First-principles data

[r²SCAN] trigonal Ti6ON (P-31c): conventional cell volume = 218.6 Å³, number of formula units Z = 2, volume per atom = 13.66 Å³
[PET-OMat-S (machine-learned potential)] NbW2MoSi8 (Cmmm): conventional cell volume = 333.9 Å³, number of formula units Z = 2
[r²SCAN] tetragonal YCoFeGe2 (I-4m2): conventional cell volume (10 atoms) = 156.4 Å³, volume per atom = 15.64 Å³
[PBEsol] hexagonal PtAu5 (P-62m): conventional cell volume = 99.94 Å³, number of atoms in the cell = 6
[AM05] cubic NiAg3 (Pm-3m): conventional cell volume = 60.18 Å³, number of formula units Z = 1
[r²SCAN] Al7Si2P7 (R3m): conventional cell volume (hexagonal axes) = 988.8 Å³, number of formula units Z = 3
[PET-OMat-S (machine-learned potential)] tetragonal Sc3Cd2In (P4/mmm): conventional cell volume (Z = 1) = 134.4 Å³, volume per atom = 22.40 Å³
[PBEsol] cubic AsF3 (Fm-3m): conventional cell volume (Z = 4) = 153.6 Å³
[PET-MAD-S 1.6 (machine-learned potential)] tetragonal Au2CuPbTe4 (I-42m): conventional cell volume = 500.8 Å³, number of atoms in the cell = 16
[PET-OMAD-S (machine-learned potential)] orthorhombic GeSi9 (Imm2): conventional cell volume = 405.3 Å³, number of formula units Z = 2
[r²SCAN] tetragonal CdSn4Te5 (I4): conventional cell volume (Z = 2) = 628.1 Å³
[r²SCAN] hexagonal Rb2Pt (P63/mmc): conventional cell volume = 202.3 Å³, number of formula units Z = 2
[r²SCAN+rVV10] tetragonal YAu2 (I4/mmm): conventional cell volume (6 atoms) = 123.1 Å³
[PBEsol] hexagonal CaPd5 (P6/mmm): conventional cell volume (6 atoms) = 104.9 Å³
[r²SCAN] cubic MnBe4Al (F-43m): conventional cell volume (24 atoms) = 229.9 Å³
[mBEEF] tetragonal CaCu3Si (I4mm): conventional cell volume (10 atoms) = 163.9 Å³
[r²SCAN] monoclinic Hf3ZrGaSi (C2): conventional cell volume (12 atoms) = 231.4 Å³
[PBEsol] tetragonal WMn2Al (P4/mmm): conventional cell volume (Z = 1) = 50.22 Å³
[PBEsol] trigonal NiPtAs2 (P-3m1): conventional cell volume (Z = 1) = 62.56 Å³
[PBEsol] tetragonal Nb5Zn (P4/mmm): conventional cell volume = 102.4 Å³, number of atoms in the cell = 6, volume per atom = 17.07 Å³
[r²SCAN+U] NaNiO2 (C2/m): conventional cell volume = 237.4 Å³, number of formula units Z = 6, volume per atom = 9.890 Å³
[RPBE] orthorhombic CoSi (Pnma): conventional cell volume = 94.79 Å³, number of atoms in the cell = 8
[r²SCAN+rVV10] hexagonal Ca5As3 (P63/mcm): conventional cell volume (Z = 2) = 415.2 Å³, volume per atom = 25.95 Å³
[PBEsol] CeFe2Mg3 (P6/mmm) (remark: doubtful): conventional cell volume = 114.7 Å³, number of formula units Z = 1